formula; symmetry; system; method; median free path (heat carriers) [nm]; median speed (heat carriers) [km/s]; median lifetime (heat carriers) [ps]
CuVO3F; P-1; at 600 K; r2SCAN meta-GGA; 6.0; 3.3; 1.7
BaAgSb; P63/mmc; at 300 K; r²SCAN+rVV10; 29; 1.9; 16
K2MnU3O11; R-3c; at 600 K; r²SCAN+U; 5.4; 2.4; 2.4
CaBi2O6; P-31m; at 300 K; r2SCAN meta-GGA; 36; 2.3; 14
Ca6Sn2Ge; P-62m; at 300 K; r2SCAN meta-GGA; 17; 2.5; 5.7
GdCrTeO6; P-31c; at 600 K; r²SCAN+U; 17; 2.7; 6.4
Sr5Sn2As6; Pbam; at 600 K; r²SCAN+rVV10; 11; 2.1; 5.1
morinite (NaCa2Al2(PO4)2(OH)F4·2H2O); -; at 600 K; r2SCAN meta-GGA; 6.6; 3.3; 2.1